{"compound": "TlPO3", "space_group": "P-421c", "method": "HSE06 hybrid DFT", "minimum vertical separation between the two lowest conduction bands near the CBM (HSE06, up to 5 eV) [eV]": 0.12}